DFT results

According to r²SCAN+rVV10, InTlPo$_{2}$ (I4/mcm) has an electron effective mass m$_{n}$* (density of states) of 0.36 m_e, a N$_{c}$ at 300 K of 5.5e+18 per cm³, an energy separation to the next conduction band of 1.52 eV, a hole effective mass m$_{h}$* of 0.36 m_e, a DOS effective mass m*$_{DOS}$ (holes) of 0.43 m_e and a N$_{V}$ (300 K) of 7e+18 per cm³.
At the r2SCAN level, pyrite-type NiSe2 (Pa-3) shows an average Ni Bader charge of 0.64 e and an average Se Bader charge of -0.32 e.
According to r2SCAN, Sr3Au4Zn2 (C2/m) has an EFG tensor eigenvalue V$_{zz}$ for Zn of 4.24 ×10²¹ V/m², an asymmetry parameter of the electric field gradient at Zn of 0.09, a Zn NQCC (absolute value) of 12.5 MHz and a highest ν$_{NQR}$(Zn) of 3.75 MHz.
At the r2SCAN level, AuRbC$_{2}$ (P4/mmm) shows an E_above_hull of 309 meV atom⁻¹, a cohesive energy (E$_{coh}$) of 4.72 eV atom⁻¹, a density ρ of 4.86 g/cm³ and a formation energy with SOC of 0.127 eV atom⁻¹.